DFT results

chalcopyrite AgInTe$_2$
functional: r2SCAN+rVV10
vib. free energy (50 K): 17 meV/atom
vib. free energy (100 K): 8 meV/atom
vib. free energy (200 K): -24 meV/atom
vib. free energy (298 K): -68 meV/atom
vib. free energy (600 K): -247 meV/atom
vib. free energy (1000 K): -544 meV/atom

HgBi$_2$ in P$\bar{3}$m1
functional: Meep, on r2SCAN
ER of the wire-grid polarizer (WGP) at 365 nm: 24.6 dB
transmission of the wire grid at 365 nm: 80 %